First-principles data

Q: What does r2SCAN meta-GGA give for the (101) surface of SrZn5 (space group Pnma) (ending in Sr over Zn)?
A: The outer atoms move out from slab middle (Sr) is -0.14 Å.

Task: estimate the HSE06 hybrid DFT result for Zn3WN4 (space group Pmn21).
Answer: lattice thermal conductivity in its best direction at 300 K by the Boltzmann equation in HSE06 40.81 W/(m K)

Q: What does r2SCAN meta-GGA give for PtCuY2Ba2O8 (space group Pnma, #62)?
A: The magnetic moment is 0.00 μB per atom.

Q: What does r²SCAN+rVV10 give for amorphous Ti–Ta–Lu–O (23.5 at.% Ti, 6.8 at.% Ta, 2.3 at.% Lu and 67.4 at.% O) (remark: a learned potential made the glass; this method failed its lab check; its conductivities tend to be low)?
A: The Allen-Feldman thermal conductivity at 300 K is 0.973 W/(m K) and the thermal diffusivity at 300 K is 0.386 mm²/s.

Task: estimate the r2SCAN meta-GGA result for RbK2MnH6 (space group Fm-3m).
Answer: formation energy -0.20 eV per atom

Q: What does r²SCAN+U+rVV10 give for N3H11VCl5 (space group Pnma, #62)?
A: The electron effective mass is 6.50 electron masses.

Task: estimate the r2SCAN meta-GGA result for Pt2SrB (space group P6_222, #180).
Answer: plasma frequency 3.01 eV, rms Fermi velocity 3.44 ×10⁵ m/s, resistivity times mean free path 20.7 ×10⁻¹⁶ Ω m², lowest plasma frequency 2.26 eV, highest plasma frequency 4.12 eV and resistivity times mean free path along best axis 12.1 ×10⁻¹⁶ Ω m²

Task: estimate the r²SCAN+rVV10 result for Nb6GdCl18 (space group R-3, #148).
Answer: site moments (Gd) 6.95 μB and site moments (Nb) 0.07 μB